Calculated properties

Pd5Se4 [P21/c], (10-1) surface / RPBE / work function: 5.04 eV
B33 NiHf(010) surface, nonmagnetic calculation / r2SCAN meta-GGA / work function: 3.97 eV
tetragonal Cu2AgSbTe4(101) surface [#121], a half-occupied layer of Ag termination above Te / r²SCAN+rVV10 / work function: 4.72 eV
tetragonal Hf-Ti-Mo-Cu compound HfTiMoCu(110) surface [#99], thickness t = 4.6 Å / r2SCAN meta-GGA / work function: 4.20 eV
hexagonal La-Co-Ga compound LaCo2Ga9(10-11) surface [#191], nonmagnetic calculation / DFT (PBEsol) / work function: 3.84 eV
orthorhombic Sr-Ga compound Sr2Ga(001) surface [#62] / DFT (PBEsol) / work function: 2.56 eV
cubic Sc-Pt-Zn compound Sc2PtZn(110) surface [#225], Sc2PtZn termination above Sc2PtZn / r2SCAN meta-GGA / work function: 3.74 eV
monoclinic Rh3PtGe4 (rhodium platinum germanide) [#6], (10-1) slab, Ge termination above Ge and RhPt / r2SCAN meta-GGA / work function: 5.01 eV
tetragonal Ba2Cu3AuSb4 (barium copper gold antimonide) [#115], (100) slab, BaCuAuSb2 termination above BaCu2Sb2 / r2SCAN meta-GGA / work function: 3.88 eV
orthorhombic Mg-Ni-In compound MgNiIn(001) surface [#70], nonmagnetic calculation / r2SCAN meta-GGA / work function: 3.60 eV
LaPdIn [P-62m], (10-10) surface, 13.1 Å film / HSE06 hybrid DFT / work function: 2.76 eV
Ba3Pd2Ge4 (barium palladium germanide), slab model of the (110) surface, slab thickness of about 8 Å, indexed in the ordered cell, Pd atoms nearest the surface replaced with Pt / BEEF-vdW / work function: 3.38 eV
orthorhombic Co-Ni compound Co4Ni3(001) surface [#71], Ni termination above Co, Ni, Co and Ni / r2SCAN meta-GGA / work function: 4.41 eV
Mg-Sc-Ag compound MgSc4Ag, slab model of the (101) surface, thickness ≈ 13 Å, Y substituted for the outermost Sc / HSE06 hybrid DFT / work function: 2.98 eV
hexagonal Mn-Ir compound Mn3Ir(10-11) surface [#194], 2 Mn termination above MnIr / r2SCAN meta-GGA / work function: 4.02 eV
inverse trirutile Cr2WO6 [P42/mnm], (100) surface, 4.6 Å film / DFT (PBEsol) (remark: not the ground state) / work function: 5.18 eV